Calculated properties

Within HSE06, intermetallic V₆IrNi in Pm3̄, cubic is found to have a cell volume V of 102.4 Å³ and a number of formula units Z of 1. NaPuBr6 in R-3 was studied in r2SCAN+rVV10, where its unit cell volume (hexagonal axes) equals 769.7 Å³ and its number of formula units Z equals 3. Within r2SCAN, intermetallic Y₃Ni₄In₄ in Immm, orthorhombic is found to have a unit-cell volume (22 atoms) of 432.1 Å³. Within r2SCAN, InGaAs2 in Cmmm is found to have a unit cell volume of 337.4 Å³ and a number of atoms in the cell of 16. Within r2SCAN+rVV10, Ge2MoSiO6 in R3 is found to have a volume of the conventional unit cell (hexagonal axes) of 399.1 Å³, a number of atoms in the cell of 30 and a volume per atom of 13.30 Å³. Within MS1, intermetallic BaNa₂La in P4/mmm, tetragonal is found to have a volume of the unit cell of 173.4 Å³ and a number of atoms in the cell of 4. NaCuAs in P63/mmc was studied in LDA, where its unit cell volume (Z = 2) equals 114.5 Å³. Within r2SCAN, tantalum niobium gallium carbide (TaNb₃Ga₂C₂) in P3m1, trigonal is found to have a unit-cell volume of 115.0 Å³ and a number of formula units Z of 1. NbRb₂SCl₅ in I4mm, tetragonal was studied in r2SCANh, where its unit cell volume equals 515.5 Å³ and its number of formula units Z equals 2. calcium platinum oxide (Ca₆PtO₈) in Fm3̄m, cubic was studied in r2SCAN, where its unit cell volume equals 842.4 Å³ and its number of atoms in the cell equals 60. Within MACE-MPA-0 (machine-learned potential), magnesium cobalt oxide (MgCo₃O₄) in P3m1, trigonal (remark: not the ground state) is found to have a unit-cell volume of 98.97 Å³ and a number of atoms in the cell of 8. Within BEEF-vdW, intermetallic Pt₃Ag in P4/mmm, tetragonal is found to have a volume of the unit cell (Z = 1) of 66.00 Å³.